DFT results

SOGGA gives orthorhombic TaSi$_2$ (Fddd, no. 70) a cell volume V (24 atoms) of 341.4 Å³.
PET-OMat-S (machine-learned potential) predicts that BaSb2 (Pa-3) has a cell volume V of 570.7 Å³ and a number of atoms in the cell of 12.